Computed values

r²SCAN gives the (100) surface of SrMgB2O5 [P21/c] (ending in O over O and MgB) a surface energy of 0.64 J/m2.